DFT results

monoclinic Cs3PrSm2Se6 (space group No. 12) / r2SCAN+rVV10 / unit cell volume 809.3 Å³ / number of formula units Z 2
rhombohedral TmCo12B6 (space group No. 166) / DFT-PBE / cell volume V (hexagonal axes, 57 atoms) 560.3 Å³
orthorhombic CuGaCd (space group No. 47) / PET-MAD-S 1.6 (machine-learned potential) / volume of the unit cell (3 atoms) 53.66 Å³
trigonal Ge2ScGaTe5 (space group No. 156) / rev-vdW-DF2 / unit cell volume 250.7 Å³ / number of atoms in the cell 9
tetragonal HfSiO4 (space group No. 113) / MACE-MPA-0 (machine-learned potential) / unit-cell volume 121.5 Å³ / number of formula units Z 2
orthorhombic AgCd2As6 (space group No. 24) / DFT (r2SCAN) / unit cell volume (36 atoms) 898.2 Å³ / volume per atom 24.95 Å³
trigonal RbBiMnI6 (space group No. 149) / r2SCAN+U+rVV10 / volume of the unit cell (9 atoms) 399.9 Å³
orthorhombic ScRhZnAu (space group No. 47) / PET-MAD-S 1.6 (machine-learned potential) / unit cell volume 63.53 Å³ / number of atoms in the cell 4
monoclinic CuMn(TeO3)2 (space group No. 14) / DFT (r2SCAN) / unit cell volume 252.2 Å³ / number of atoms in the cell 20 / volume per atom 12.61 Å³
Ca2Si3O8 (space group P21/c) / hybrid DFT (HSE06) / cell volume V (Z = 4) 702.0 Å³
monoclinic Cu4MgO3 (space group No. 13) / DFT (r2SCAN) / conventional cell volume 956.8 Å³ / number of formula units Z 10
triclinic Na2NiV2O7 (space group No. 1) / PBE+U / unit cell volume 368.4 Å³ / number of atoms in the cell 24
Cs2Mn3ZrF12 (space group R-3m) / PBE+U / unit cell volume (hexagonal axes, 54 atoms) 1045 Å³
K4OI2 (space group I4/mmm) / DFT-PBEsol / unit cell volume (14 atoms) 476.3 Å³ / volume per atom 34.02 Å³
La2HfZrN2O4 (space group C2) / DFT-PBEsol / volume of the conventional unit cell 275.7 Å³ / number of atoms in the cell 20
hexagonal BaNi4O7 (space group No. 176) / SevenNet-0 (machine-learned potential) / volume of the conventional unit cell 302.3 Å³ / number of atoms in the cell 24
tetragonal ordered Ge0.5Si0.5TiSb (space group No. 115) / PET-OMat-S (machine-learned potential) / volume of the conventional unit cell (6 atoms) 111.7 Å³
cubic RbCdCl3 (space group Pm-3m) / PW91 / cell volume V (5 atoms) 147.1 Å³
hexagonal LiScO2 (space group No. 187) / MACE-MPA-0 (machine-learned potential) / unit cell volume 47.09 Å³ / number of formula units Z 1 / volume per atom 11.77 Å³
YFeNiP2 (space group I-4m2) / DFT (r2SCAN) / volume of the unit cell (10 atoms) 140.8 Å³ / volume per atom 14.08 Å³
orthorhombic MgPrPtIn3 (space group No. 51) / DFT-PBEsol / volume of the conventional unit cell 266.0 Å³ / number of formula units Z 2
monoclinic SnGe2O6 (space group No. 5) / TPSS / cell volume V 283.1 Å³ / number of formula units Z 2
HgZnSi2P4 (space group I-4) / hybrid DFT (HSE06) / unit cell volume 321.0 Å³ / number of formula units Z 2
hexagonal Ba4Cu3Au (space group No. 187) / hybrid DFT (HSE06) / conventional cell volume (Z = 1) 306.7 Å³ / volume per atom 38.33 Å³